DFT results

CrFO (001) (space group #59), F termination above Cr by r2SCAN+U+rVV10 -> displacement of surface fluorine atoms away from the middle of the slab 0.00 Å
silver zinc indium sulfide (Ag2ZnIn2S5) (space group #8), (010) face, Ag2ZnIn2S5 termination above Ag2ZnIn2S5 by r²SCAN -> displacement of surface zinc atoms away from the middle of the slab -0.61 Å, displacement of surface indium atoms away from the middle of the slab -0.48 Å, displacement of surface silver atoms away from the middle of the slab -0.47 Å
GaAlO3 (space group R32), (01-12) surface, ending in 2 O over GaAl by r²SCAN -> displacement of surface oxygen atoms away from the middle of the slab -0.05 Å
nickel platinum oxide (NiPt2O6) (space group #162), (10-10) face, a half-occupied layer of NiO2 termination above PtO2 by r²SCAN -> displacement of surface oxygen atoms away from the middle of the slab -0.13 Å, displacement of surface nickel atoms away from the middle of the slab -0.45 Å